First-principles data

Calculations on silver manganese palladium oxide (AgMnPdO4) (Imma, No. 74) (evaluated at temperature T = 300 K) with r2SCAN+U yield a frequency at which the normalised accumulated lattice thermal conductivity reaches 50% of 59 1/cm and a frequency at which the normalised accumulated lattice thermal conductivity reaches 90% of 280 1/cm.
Calculations on sodium cadmium phosphide (Na4CdP2) (R-3m, No. 166) (evaluated at temperature T = 300 K) with r2SCAN+rVV10 yield a frequency at which the normalised accumulated lattice thermal conductivity reaches 50% of 44 1/cm and a frequency at which the normalised accumulated lattice thermal conductivity reaches 90% of 151 1/cm.
Calculations on Ni3P (trinickel phosphide) (I-4, No. 82) (evaluated at temperature T = 300 K) with r²SCAN yield a frequency at which the normalised accumulated lattice thermal conductivity reaches 50% of 64 1/cm and a frequency at which the normalised accumulated lattice thermal conductivity reaches 90% of 123 1/cm.
With r²SCAN, we obtain for CrGeMn2S6 (R3, No. 146) (evaluated at temperature T = 600 K) a frequency at which the normalised accumulated lattice thermal conductivity reaches 50% of 57 1/cm and a frequency at which the normalised accumulated lattice thermal conductivity reaches 90% of 147 1/cm.